Simulation summary

Formula, Symmetry, Functional, Result
BaLaGe2, "Cmcm, #63", HSE06, unit cell volume 482.8 Å³; number of atoms in the cell 16
ZrNi2Al, Fm-3m, LDA, volume of the conventional unit cell 215.5 Å³; number of atoms in the cell 16
W2Ru5Ag, "Amm2, #38", PET-OMAD-S (machine-learned potential), unit cell volume 226.2 Å³; number of atoms in the cell 16
In3AlP2Sb2, "Pm, #6", r2SCAN, unit-cell volume 230.1 Å³; number of atoms in the cell 8
KLaTi2O6, "Amm2, #38", MACE-MPA-0 (machine-learned potential), conventional cell volume (Z = 2) 245.4 Å³
Ag2Pd14Te9, "I4/m, #87", r2SCAN, unit-cell volume (Z = 2) 976.5 Å³; volume per atom 19.53 Å³
ZrV3C, "Pnma, #62", r2SCAN, unit-cell volume (20 atoms) 260.2 Å³
CaV3O8, C2/m, r2SCAN+rVV10, volume of the unit cell 313.2 Å³; number of formula units Z 2; volume per atom 13.05 Å³
Ag2SnBr6, "R-3, #148", vdW-DF3-opt2, unit cell volume (hexagonal axes) 754.4 Å³; number of atoms in the cell 27
TaMo3Ru4Au4, Imm2, r2SCAN, cell volume (24 atoms) 380.9 Å³
YTaO4, "P2_1, #4", MACE-MPA-0 (machine-learned potential), cell volume (Z = 2) 147.6 Å³
Mg2W3O8, P63mc, r2SCAN+U, unit cell volume 288.1 Å³; number of formula units Z 2
MnCd8Ge7P16, "I-4, #82", r2SCANh, unit cell volume 1430 Å³; number of atoms in the cell 64
Ba2TiSnO6, "P4mm, #99", MACE-MPA-0 (machine-learned potential), cell volume V (Z = 1) 140.2 Å³
Li2Sr2Zn, "Immm, #71", r2SCAN+rVV10, unit cell volume (10 atoms) 302.1 Å³; volume per atom 30.21 Å³
Cu5Al, "P-62m, #189", PBEsol, volume of the unit cell (Z = 1) 70.40 Å³
HBO2, Pna21, r2SCAN, cell volume V (Z = 4) 109.1 Å³
HfInTe2, "R-3m, #166", PBEsol, "unit cell volume (hexagonal axes, Z = 3) 373.4 Å³"
WZr2TiN4, Pmm2, PBEsol, unit cell volume 84.68 Å³; number of formula units Z 1; volume per atom 10.59 Å³
NaReF6, "R-3m, #166", PBEsol, unit cell volume (hexagonal axes) 332.3 Å³; number of formula units Z 3
Li3Ag9Au4Te8, "C2, #5", r2SCAN+rVV10, volume of the conventional unit cell 1108 Å³; number of atoms in the cell 48
Ge2Te5, C2/m, SevenNet-l3i5 (machine-learned potential), cell volume (Z = 2) 446.6 Å³
HfRhIrSn, "F-43m, #216", r2SCAN-L, unit-cell volume (16 atoms) 275.1 Å³; volume per atom 17.19 Å³
Ca2MgCl6, "C2/m, #12", r2SCAN+rVV10, unit cell volume 465.7 Å³; number of atoms in the cell 18
LiAl5O8, "Pmna, #53", MACE-MPA-0 (machine-learned potential), unit cell volume (Z = 2) 255.6 Å³; volume per atom 9.129 Å³
YSc2GaC, "P4/mmm, #123", r2SCAN+D3(BJ), volume of the unit cell (Z = 1) 96.26 Å³
Ca4ZrN3, P21/m, r2SCAN, cell volume 309.3 Å³; number of formula units Z 2
Hf2ZnIn, P4/mmm, r2SCAN, unit cell volume 78.04 Å³; number of formula units Z 1
BeInBS4, "I-4, #82", r2SCAN, cell volume 250.6 Å³; number of atoms in the cell 14
Ag3NO3Se, "R3c, #161", PBEsol, cell volume V (hexagonal axes) 706.5 Å³; number of atoms in the cell 48
PbOF, "C2/c, #15", optB86b-vdW, volume of the conventional unit cell 364.6 Å³; number of formula units Z 8; volume per atom 15.19 Å³
Hf4GaGeB2, "P-6m2, #187", PBEsol, unit cell volume 134.9 Å³; number of formula units Z 1